Calculated properties

Compound & Symmetry & Functional & Net magnetic moment [μB per atom] \\
\hline
triclinic MnNb$_{4}$O$_{12}$ & P1, no. 1 & r2SCAN+U & 0.00 \\
orthorhombic Bi$_{2}$Ga$_{4}$O$_{9}$ & Pbam, no. 55 & r2SCAN & 0.00 \\